First-principles data

compound  space group  case  functional  remark  result
Ba2 Fe1 O6 Ta1  P4/mmm  -  TPSS  not the ground state  density of states within about 0.2 eV of the Fermi energy 0.230 states/eV per atom; DOS spin polarization near EF -55.23 %; maximum local spin moment 3.583 Bohr magnetons
MgYPd4  F-43m  -  DFT (r2SCAN)  -  density of states within about 0.2 eV of the Fermi energy 0.402 states/eV per atom; GH 46.89 GPa; Young's modulus E in the Hill approximation 125.6 GPa; elastic constant C11 180.4 GPa; elastic constant C12 105.6 GPa; elastic constant C44 54.55 GPa
L12 Ni3In  -  shear strain of +3.6% between the [110] and [001] directions  WC  -  density of states within about 0.2 eV of the Fermi energy 1.183 states/eV per atom; mean Fermi velocity ⟨vF⟩ 2.141 10⁵ m/s; DOS spin polarization near EF -29.81 %; maximum local spin moment 0.178 Bohr magnetons
Pt3 S1 Se3 Te2  Cm  under biaxial strain of -1% in the (001) plane  hybrid DFT (HSE06)  -  density of states within about 0.2 eV of the Fermi energy 0.184 states/eV per atom
In1 Rh2 Zn1  P4/mmm  -  mBEEF  -  density of states within about 0.2 eV of the Fermi energy 0.303 states/eV per atom; mean Fermi velocity ⟨vF⟩ 6.743 10⁵ m/s
Ag3 Cu1  P4/mmm  -  hybrid DFT (HSE06)  -  density of states within about 0.2 eV of the Fermi energy 0.229 states/eV per atom; mean Fermi velocity ⟨vF⟩ 13.49 10⁵ m/s
beta-Sn  I4_1/amd  -3.6% strain applied along the [100] axis  hybrid DFT (HSE06)  -  density of states within about 0.2 eV of the Fermi energy 0.401 states/eV per atom; mean Fermi velocity ⟨vF⟩ 14.55 10⁵ m/s; uniaxial stress σ (positive in tension) -1.558 GPa
Nb5Bi  Cmmm  (100) surface, 6.9 Å film  r2SCAN+SOC  doubtful  density of states within about 0.2 eV of the Fermi energy 0.891 states/eV per atom
Si1 Ta1 Zr1  I4/mmm  -  DFT (r2SCAN)  -  density of states within about 0.2 eV of the Fermi energy 0.471 states/eV per atom
Hf4GaGeSi2  P-6m2  -  rSCAN  -  density of states within about 0.2 eV of the Fermi energy 0.428 states/eV per atom
ordered Mo0.5W2.5Ta  Pm  -  DFT (r2SCAN)  -  density of states within about 0.2 eV of the Fermi energy 0.349 states/eV per atom
Cu1 Ni3 Pt4  I4/mmm  -  AM05  -  density of states within about 0.2 eV of the Fermi energy 1.387 states/eV per atom; DOS spin polarization near EF -33.34 %; maximum local spin moment 0.731 Bohr magnetons
Cr1 Ti5  Cmmm  -  hybrid DFT (HSE06)  -  density of states within about 0.2 eV of the Fermi energy 0.756 states/eV per atom
Al1 Co2 Ta1  P4/mmm  -  DFT-PBEsol  -  density of states within about 0.2 eV of the Fermi energy 0.711 states/eV per atom; mean Fermi velocity ⟨vF⟩ 3.750 10⁵ m/s; GH 98.89 GPa; Young's modulus E in the Hill approximation 257.6 GPa; elastic constant C11 334.0 GPa; elastic constant C12 153.3 GPa
Au3Cu  Pmmn  -  MS-B86bl  -  density of states within about 0.2 eV of the Fermi energy 0.308 states/eV per atom
Ni3In2Se2 shandite  -  under biaxial strain of -2.25% in the (11-20) plane  DFT (r2SCAN)  -  density of states within about 0.2 eV of the Fermi energy 0.481 states/eV per atom; strain-induced change in total energy 7.680 meV per atom; ⟨σ∥⟩ (tension positive) -3.301 GPa
Al2 Y3 Zn1  P4/mmm  -  optPBE-vdW  -  density of states within about 0.2 eV of the Fermi energy 0.543 states/eV per atom
Co1 Mo3 Rh2  P-6m2  at p = 8 GPa  DFT (r2SCAN)  -  density of states within about 0.2 eV of the Fermi energy 0.908 states/eV per atom; DOS spin polarization near EF -6.17 %; maximum local spin moment 1.080 Bohr magnetons
Al2 Ga3 Sc1  P-3m1  -  hybrid DFT (HSE06)  -  density of states within about 0.2 eV of the Fermi energy 0.193 states/eV per atom
Ba1 In6 Mg2 Sr1  C222  -  hybrid DFT (HSE06)  -  density of states within about 0.2 eV of the Fermi energy 0.252 states/eV per atom
Ag2 Ca1 Ge1  Fm-3m  -  DFT-PBEsol  -  density of states within about 0.2 eV of the Fermi energy 0.226 states/eV per atom; mean Fermi velocity ⟨vF⟩ 8.489 10⁵ m/s; elastic constant C11 68.09 GPa; elastic constant C12 68.49 GPa; elastic constant C44 19.69 GPa
Al5 Co1 Pt4  P4/mmm  shear strain of +3% between the [001] and [100] directions  hybrid DFT (HSE06)  -  density of states within about 0.2 eV of the Fermi energy 0.257 states/eV per atom; DOS spin polarization near EF 2.07 %; maximum local spin moment 1.449 Bohr magnetons
TaIr3  P63/mmc  -  WC  -  density of states within about 0.2 eV of the Fermi energy 0.362 states/eV per atom
RaCr2Bi2  I4/mmm  -  DFT-PBEsol  not the ground state  density of states within about 0.2 eV of the Fermi energy 0.612 states/eV per atom; DOS spin polarization near EF 87.20 %; maximum local spin moment 3.657 Bohr magnetons; orbital magnetic moment μL of the most magnetic species 0.028 Bohr magnetons